Simulation summary

non-crystalline TaO (atomic ratio Ta:O = 28.6:71.4); r²SCAN+rVV10 (remark: a learned potential made the glass); k_min(300 K) in the Cahill-Pohl model 0.76 W/m·K; high-temperature amorphous limit of thermal conductivity (Cahill–Pohl) 0.82 W/m·K; longitudinal sound speed c_L 4.02 km/s; shear sound velocity 2.20 km/s
amorphous Si51B29Ba20 oxynitride with 21% N; r²SCAN+rVV10 (remark: a learned potential made the glass); k_min(300 K) in the Cahill-Pohl model 0.83 W/m·K; high-temperature amorphous limit of thermal conductivity (Cahill–Pohl) 0.90 W/m·K; longitudinal sound speed c_L 4.61 km/s; shear sound velocity 2.49 km/s
non-crystalline Si-La-Zr-O-N (cation ratio Si:La:Zr = 50:31:19, N/(N+O) = 0.39); r²SCAN+rVV10 (remark: a learned potential made the glass); k_min(300 K) in the Cahill-Pohl model 0.96 W/m·K; high-temperature amorphous limit of thermal conductivity (Cahill–Pohl) 1.1 W/m·K; longitudinal sound speed c_L 5.45 km/s; shear sound velocity 2.90 km/s
non-crystalline Ge–Si–Se–S (14 at.% Ge, 20 at.% Si, 50 at.% Se and 16 at.% S); r²SCAN+rVV10 (remark: a learned potential made the glass; its conductivities tend to be high); k_min(300 K) in the Cahill-Pohl model 0.28 W/m·K; high-temperature amorphous limit of thermal conductivity (Cahill–Pohl) 0.29 W/m·K; longitudinal sound speed c_L 2.40 km/s; shear sound velocity 1.32 km/s
non-crystalline Ge–As–Te–Se (30 at.% Ge, 30 at.% As, 28 at.% Te and 12 at.% Se); r²SCAN+rVV10 (remark: a learned potential made the glass; its conductivities tend to be high); k_min(300 K) in the Cahill-Pohl model 0.31 W/m·K; high-temperature amorphous limit of thermal conductivity (Cahill–Pohl) 0.32 W/m·K; longitudinal sound speed c_L 2.56 km/s; shear sound velocity 1.42 km/s
amorphous Ge8Se65Te27; r²SCAN+rVV10 (remark: a learned potential made the glass; its conductivities tend to be high); k_min(300 K) in the Cahill-Pohl model 0.23 W/m·K; high-temperature amorphous limit of thermal conductivity (Cahill–Pohl) 0.23 W/m·K; longitudinal sound speed c_L 2.01 km/s; shear sound velocity 1.07 km/s
non-crystalline As–Sb–Se (17 at.% As, 50 at.% Sb and 33 at.% Se); r²SCAN+rVV10 (remark: a learned potential made the glass; its conductivities tend to be high); k_min(300 K) in the Cahill-Pohl model 0.31 W/m·K; high-temperature amorphous limit of thermal conductivity (Cahill–Pohl) 0.31 W/m·K; longitudinal sound speed c_L 2.54 km/s; shear sound velocity 1.40 km/s
non-crystalline SiPAlOx (Si:P:Al = 68:17:15); r²SCAN+rVV10 (remark: a learned potential made the glass; the cells have voids); k_min(300 K) in the Cahill-Pohl model 1.0 W/m·K; high-temperature amorphous limit of thermal conductivity (Cahill–Pohl) 1.2 W/m·K; longitudinal sound speed c_L 5.55 km/s; shear sound velocity 3.43 km/s
non-crystalline TaBaTiWOx (Ta:Ba:Ti:W = 52:19:17:12); r²SCAN+rVV10 (remark: a learned potential made the glass); k_min(300 K) in the Cahill-Pohl model 0.68 W/m·K; high-temperature amorphous limit of thermal conductivity (Cahill–Pohl) 0.72 W/m·K; longitudinal sound speed c_L 3.79 km/s; shear sound velocity 2.05 km/s
amorphous Sn80Ga20 oxide; r²SCAN+rVV10 (remark: a learned potential made the glass); k_min(300 K) in the Cahill-Pohl model 0.98 W/m·K; high-temperature amorphous limit of thermal conductivity (Cahill–Pohl) 1.1 W/m·K; longitudinal sound speed c_L 5.32 km/s; shear sound velocity 2.72 km/s
non-crystalline SiPOx (Si:P = 71:29); r²SCAN+rVV10 (remark: a learned potential made the glass); k_min(300 K) in the Cahill-Pohl model 1.0 W/m·K; high-temperature amorphous limit of thermal conductivity (Cahill–Pohl) 1.2 W/m·K; longitudinal sound speed c_L 5.64 km/s; shear sound velocity 3.32 km/s
non-crystalline As–Se (31 at.% As and 69 at.% Se); r²SCAN+rVV10 (remark: a learned potential made the glass; its conductivities tend to be high); k_min(300 K) in the Cahill-Pohl model 0.26 W/m·K; high-temperature amorphous limit of thermal conductivity (Cahill–Pohl) 0.26 W/m·K; longitudinal sound speed c_L 2.14 km/s; shear sound velocity 1.14 km/s
non-crystalline AlNbHfOx (Al:Nb:Hf = 66:27:7); r²SCAN+rVV10 (remark: a learned potential made the glass); k_min(300 K) in the Cahill-Pohl model 1.2 W/m·K; high-temperature amorphous limit of thermal conductivity (Cahill–Pohl) 1.4 W/m·K; longitudinal sound speed c_L 6.30 km/s; shear sound velocity 3.40 km/s
non-crystalline Si₀.₈₅N₀.₁₅:H (20 at.% H, mass density 2.341 g cm⁻³); r²SCAN+rVV10 (remark: a learned potential made the glass); k_min(300 K) in the Cahill-Pohl model 1.2 W/m·K; high-temperature amorphous limit of thermal conductivity (Cahill–Pohl) 1.5 W/m·K; longitudinal sound speed c_L 7.56 km/s; shear sound velocity 4.30 km/s
non-crystalline Si-La-Zr-O-N (cation ratio Si:La:Zr = 52:25:23, N/(N+O) = 0.12); r²SCAN+rVV10 (remark: a learned potential made the glass); k_min(300 K) in the Cahill-Pohl model 0.97 W/m·K; high-temperature amorphous limit of thermal conductivity (Cahill–Pohl) 1.1 W/m·K; longitudinal sound speed c_L 5.42 km/s; shear sound velocity 2.93 km/s
non-crystalline ZnHfGaOx (Zn:Hf:Ga = 73:20:7); r²SCAN+rVV10 (remark: a learned potential made the glass); k_min(300 K) in the Cahill-Pohl model 0.88 W/m·K; high-temperature amorphous limit of thermal conductivity (Cahill–Pohl) 0.98 W/m·K; longitudinal sound speed c_L 4.78 km/s; shear sound velocity 2.38 km/s
non-crystalline Ge–Sb–Se (13 at.% Ge, 5 at.% Sb and 82 at.% Se); r²SCAN+rVV10 (remark: a learned potential made the glass; its conductivities tend to be high); k_min(300 K) in the Cahill-Pohl model 0.23 W/m·K; high-temperature amorphous limit of thermal conductivity (Cahill–Pohl) 0.24 W/m·K; longitudinal sound speed c_L 2.01 km/s; shear sound velocity 1.07 km/s
non-crystalline Ge–Si–As–Te (36 at.% Ge, 17 at.% Si, 16 at.% As and 31 at.% Te); r²SCAN+rVV10 (remark: a learned potential made the glass; its conductivities tend to be high); k_min(300 K) in the Cahill-Pohl model 0.40 W/m·K; high-temperature amorphous limit of thermal conductivity (Cahill–Pohl) 0.41 W/m·K; longitudinal sound speed c_L 3.16 km/s; shear sound velocity 1.80 km/s
amorphous Zn56Sn24Ga20 oxide; r²SCAN+rVV10 (remark: a learned potential made the glass); k_min(300 K) in the Cahill-Pohl model 0.97 W/m·K; high-temperature amorphous limit of thermal conductivity (Cahill–Pohl) 1.1 W/m·K; longitudinal sound speed c_L 5.22 km/s; shear sound velocity 2.64 km/s
non-crystalline C:H (35 at.% H, mass density 1.858 g cm⁻³); r²SCAN+rVV10 (remark: a learned potential made the glass); k_min(300 K) in the Cahill-Pohl model 1.8 W/m·K; high-temperature amorphous limit of thermal conductivity (Cahill–Pohl) 2.9 W/m·K; longitudinal sound speed c_L 9.32 km/s; shear sound velocity 5.19 km/s